{"formula": "Hf2TiFe3", "sg": "P4/mmm, tetragonal", "xc": "r2SCAN", "energy above the hull (EAH) [meV/atom]": 74, "energy of cohesion [eV per atom]": 5.36, "electronic density of states at the Fermi level N(E_F) [per eV per atom]": 0.31, "bare electronic specific heat coefficient γ [mJ/(mol K²)]": 4.44, "density [g/cm^3]": 10.91, "formation energy with SOC [eV per atom]": -0.140}
{"formula": "InW2N5", "sg": "Pbam, orthorhombic", "xc": "PET-MAD, harmonic, at constant volume, on a structure that the potential relaxed and DFT didn't", "constant-volume heat capacity C_V at 298 K (MLIP, harmonic approximation) [J/(mol K)]": 147.2}
{"formula": "Co3Cu", "sg": "Pmmn, orthorhombic", "xc": "PBEsol+DMFT", "Sommerfeld coefficient [mJ/(mol K²)]": 122.72}
{"formula": "SrPb2As2", "sg": "R-3m, rhombohedral", "xc": "r2SCAN+rVV10", "energy above the hull (EAH) [meV/atom]": 0.0, "energy of cohesion [eV per atom]": 3.54, "electronic density of states at the Fermi level N(E_F) [per eV per atom]": 0.003, "bare electronic specific heat coefficient γ [mJ/(mol K²)]": 0.040, "density [g/cm^3]": 7.22, "formation energy with SOC [eV per atom]": -0.644}
{"formula": "Fe3Co3Si2", "sg": "Pmmm, orthorhombic", "xc": "r2SCAN", "energy above the hull (EAH) [meV/atom]": 65, "energy of cohesion [eV per atom]": 5.01, "electronic density of states at the Fermi level N(E_F) [per eV per atom]": 0.26, "bare electronic specific heat coefficient γ [mJ/(mol K²)]": 4.96, "density [g/cm^3]": 7.62}
{"formula": "CaC2O2N2", "sg": "R3c, rhombohedral", "xc": "r2SCAN", "crystal density (300 K) [g/cm^3]": 2.63, "bulk modulus without zero-point or thermal effects [GPa]": 64, "B(0 K) [GPa]": 61, "B(300 K) [GPa]": 58, "constant-pressure heat capacity at room temperature [J/(mol K)]": 96.6, "mass-specific heat capacity at room temperature [kJ/(kg K)]": 0.781}
{"formula": "Ti6Pd5Au", "sg": "Immm, orthorhombic", "xc": "r2SCAN", "energy above the hull (EAH) [meV/atom]": 21, "energy of cohesion [eV per atom]": 4.86, "electronic density of states at the Fermi level N(E_F) [per eV per atom]": 0.78, "bare electronic specific heat coefficient γ [mJ/(mol K²)]": 22.0, "density [g/cm^3]": 8.99, "formation energy with SOC [eV per atom]": -0.536}
{"formula": "Ti5Zn2", "sg": "C2/m, monoclinic", "xc": "r2SCAN", "energy above the hull (EAH) [meV/atom]": 48, "energy of cohesion [eV per atom]": 3.87, "electronic density of states at the Fermi level N(E_F) [per eV per atom]": 0.83, "bare electronic specific heat coefficient γ [mJ/(mol K²)]": 13.72, "density [g/cm^3]": 5.38}
{"formula": "PdAl", "sg": "R-3m, rhombohedral", "xc": "r2SCAN", "linear CTE α_avg (300 K) [ppm/K]": 12.90, "Grüneisen constant γ at room temperature": 2.449, "heat capacity at constant pressure (300 K) [J/(mol K)]": 47.96, "entropy at 298.15 K [J/(mol K)]": 65.30}
{"formula": "GeO", "sg": "Pca2_1, orthorhombic", "xc": "r2SCAN+rVV10", "heat capacity C_v at 50 K [J/(mol K)]": 8.8, "heat capacity C_v at 100 K [J/(mol K)]": 19.8, "heat capacity C_v at 200 K [J/(mol K)]": 33.8, "heat capacity C_v at 298 K [J/(mol K)]": 40.8, "heat capacity C_v at 600 K [J/(mol K)]": 47.2, "heat capacity C_v at 1000 K [J/(mol K)]": 48.8}
{"formula": "HfGa2", "sg": "I4_1/amd, tetragonal", "xc": "r2SCAN", "vibrational entropy at 50 K [J/(mol K)]": 11.1, "vibrational entropy at 100 K [J/(mol K)]": 38.1, "vibrational entropy at 200 K [J/(mol K)]": 80.4, "vibrational entropy at 298 K [J/(mol K)]": 108.6, "vibrational entropy at 600 K [J/(mol K)]": 159.6, "vibrational entropy at 1000 K [J/(mol K)]": 197.4}
{"formula": "NbPd5Zn4", "sg": "P4/mmm, tetragonal", "xc": "r2SCAN", "energy above the hull (EAH) [meV/atom]": 5, "energy of cohesion [eV per atom]": 3.82, "electronic density of states at the Fermi level N(E_F) [per eV per atom]": 0.35, "bare electronic specific heat coefficient γ [mJ/(mol K²)]": 8.3, "density [g/cm^3]": 10.25}
{"formula": "SnO(SO4)", "sg": "C2/c, monoclinic", "xc": "r2SCAN", "vibrational entropy at 50 K [J/(mol K)]": 10.5, "vibrational entropy at 100 K [J/(mol K)]": 35.0, "vibrational entropy at 200 K [J/(mol K)]": 83.3, "vibrational entropy at 298 K [J/(mol K)]": 123.9, "vibrational entropy at 600 K [J/(mol K)]": 217.0, "vibrational entropy at 1000 K [J/(mol K)]": 298.2}
{"formula": "Rb2U2NpS6", "sg": "C2/m", "xc": "r2SCAN+rVV10", "energy above the hull (EAH) [meV/atom]": 8, "energy of cohesion [eV per atom]": 5.21, "electronic density of states at the Fermi level N(E_F) [per eV per atom]": 0.14, "bare electronic specific heat coefficient γ [mJ/(mol K²)]": 3.6, "density [g/cm^3]": 5.31}
{"formula": "Rb2Au2Pb", "sg": "C2/c, monoclinic", "xc": "r2SCAN", "energy above the hull (EAH) [meV/atom]": 43, "energy of cohesion [eV per atom]": 2.54, "electronic density of states at the Fermi level N(E_F) [per eV per atom]": 0.21, "bare electronic specific heat coefficient γ [mJ/(mol K²)]": 2.50, "density [g/cm^3]": 7.70, "formation energy with SOC [eV per atom]": -0.288}
{"formula": "Y8MgS4", "sg": "I4/m, tetragonal", "xc": "r2SCAN+rVV10", "energy above the hull (EAH) [meV/atom]": 55, "energy of cohesion [eV per atom]": 5.15, "electronic density of states at the Fermi level N(E_F) [per eV per atom]": 0.61, "bare electronic specific heat coefficient γ [mJ/(mol K²)]": 18.6, "density [g/cm^3]": 4.30}